First-principles data

| formula | symmetry | system | method | remark | result |
|---|---|---|---|---|---|
| tetragonal CuNi₂Y₃ | P4/mmm | - | MACE-MPA-0 (machine-learned potential) | without LO-TO splitting | highest phonon wavenumber at q = 0 (without LO–TO splitting) 148 cm⁻¹ |
| rhombohedral AlCl₆Ru | R3̄m | uniaxially strained by -1% along [0001] | DFT-r2SCAN | not the ground state | maximum local spin moment 0.752 Bohr magnetons |
| Ru₀.₅Ag₀.₅ | P6₃/mmc | random solid solution | DFT-r2SCAN | - | alloy mixing energy E_mix 482.5 meV/atom; interaction parameter of mixing Ω_mix 1.930 eV per shared site; mass density 11.28 g/cm^3; relative volume of mixing ΔV_mix/V_Vegard 0.4 % |
| hexagonal C₂NTaTi₂(202̄1) surface | P6₃/mmc | - | DFT-r2SCAN | - | surface energy σ 2.56 J m⁻² |
| AcAlV2O8 | P-3m1 | - | DFT-r2SCAN | - | shortest V–O distance 1.67 Å; shortest Al–O distance 1.88 Å; shortest Ac–O distance 2.63 Å |
| Ba4Cu2Sc2O9 | Fmmm | - | DFT-r2SCAN | - | energy above hull (E_hull) 8 meV/atom; cohesive energy of the solid 5.62 eV per atom; mass density 5.56 g/cm^3 |
| AuTiF6 | P-1 | - | r2SCAN+U+rVV10 | - | constant-volume specific heat (Cv, 298 K) 0.465 J/(g K) |
| trigonal CsO₈ScW₂ | P3̄m1 | - | DFT-r2SCAN | - | static dielectric constant 6.7 |
| chalcopyrite ZnSiAs2 | I-42d | Cr on Zn's site, in the growth that favours it most | r2SCAN with HSE06 band edges | - | energy of formation for net charge +2 with the electron chemical potential at the VBM 1.19 eV; energy of formation for net charge +1 with the electron chemical potential at the VBM 0.73 eV; energy of formation for net charge 0 with the electron chemical potential at the VBM 1.08 eV; energy of formation for net charge -1 with the electron chemical potential at the VBM 2.14 eV |
| triclinic O₇S₂Zn | P1̄ | - | DFT-r2SCAN | - | average on-site force constant of Zn 135 N/m; average on-site force constant of S 1256 N/m; average on-site force constant of O 394 N/m |
| orthorhombic CuHfScSe₄ | Imma | free holes | HSE06 + spin-orbit coupling | - | 600 K Seebeck coefficient when doped to 1e+18 carriers per cubic centimeter 459 μV/K; 600 K Seebeck coefficient when doped to 1e+19 carriers per cubic centimeter 335 μV/K; 600 K Seebeck coefficient when doped to 1e+20 carriers per cubic centimeter 164 μV/K; 600 K Seebeck coefficient when doped to 1e+21 carriers per cubic centimeter 60 μV/K |
| triclinic O₈SeTe₃ | P1̄ | - | r2SCAN+rVV10 | - | net spin moment 0.00 Bohr magnetons per atom |
| hexagonal Gd₁₀O₃Si₈ | P6/mmm | - | DFT-r2SCAN | - | local magnetic moment on O -0.05 Bohr magnetons |
| Ni4SnSiO8 | F-43m | - | DFT-PBEsol | - | electron effective mass m* 0.65 m_0 |
| rhombohedral Al₄C₆HfZr₂ | R3m | - | DFT-r2SCAN | - | unit-cell edge length a 3.331 Å; c-axis lattice parameter 49.09 Å |
| glassy NbO (atomic ratio Nb:O = 28.6:71.4) | - | Al atom occupying a Nb site | DFT-HSE06 | this method failed its lab check; a learned potential made the glass | site-to-site standard deviation of the ε(0/-1) transition level relative to the valence band maximum 0.18 eV; site-to-site standard deviation of the ε(-1/-2) transition level relative to the valence band maximum 0.17 eV; site-to-site standard deviation of the ε(0/-2) transition level relative to the valence band maximum 0.13 eV |